Computed values

r2SCAN+rVV10 predicts that amorphous Hf64Si30Ti6 oxide (remark: a learned potential made the glass) has an average Born effective charge of Hf of 4.83 e, an average Born effective charge of O of -2.23 e, an average Born effective charge of Si of 3.55 e and an average Born effective charge of Ti of 4.52 e.